First-principles data

Q: What does DFT-r2SCAN give for the 237Np Mössbauer effect in PuNp4S10 (space group I4/m)?
A: The Np isomer shift relative to NpAl2 is 3 mm/s.

Q: What does r2SCAN+rVV10 give for the 237Np Mössbauer effect in Np2PaNa3Se6 (space group C2/m)?
A: The Np isomer shift relative to NpAl2 is 22 mm/s.

Q: What does DFT-r2SCAN give for the 237Np Mössbauer effect in NpPb2KBr8 (space group P2/m)?
A: The Np isomer shift relative to NpAl2 is 29 mm/s.

Task: estimate the r2SCAN+rVV10 result for the 237Np Mössbauer effect in NpBr4F (space group I4/m).
Answer: Np isomer shift relative to NpAl2 -19 mm/s